Computed values

Formula & Symmetry & Method & Remark & Result \\
\hline
NiMn₂ & P4/nmm, #129 & DFT (LDA) & doubtful & unit-cell volume (6 atoms) 60.27 Å³ \\
CrNa₂O₄ & R3̄, #148 & PET-OMat-S (machine-learned potential) & - & unit-cell volume (hexagonal axes, 126 atoms) 2067 Å³ \\
LaAgTe & P4/nmm & DFT-HSE06 & - & unit-cell volume (6 atoms) 178.7 Å³ \\
TaErCa₂O₆ & R3, #146 & DFT-r2SCAN & - & unit-cell volume (hexagonal axes) 398.1 Å³; number of atoms in the cell 30 \\
YScInN3 & P3m1 & DFT-PBEsol & - & unit-cell volume (Z = 1) 75.98 Å³ \\
CuZr & Pm3̄m, #221 & DFT (LDA) & - & unit-cell volume 32.69 Å³; number of atoms in the cell 2; volume per atom 16.34 Å³ \\
Pt₃TaS₆Se₂ & P2/m, #10 & PBE+D3(BJ) & - & unit-cell volume 227.0 Å³; number of formula units Z 1 \\
TiSiO4 & P21 & rSCAN & - & unit-cell volume 245.2 Å³; number of formula units Z 2 \\